Simulation summary

## SrAu4 (space group C2/m)
r²SCAN results
shear modulus: 17.7 GPa
Young's modulus: 49.4 GPa
Poisson ratio: 0.40
density: 13.1 g/cm³
hydrostatic bulk modulus: 75.6 GPa
universal anisotropy index: 2.2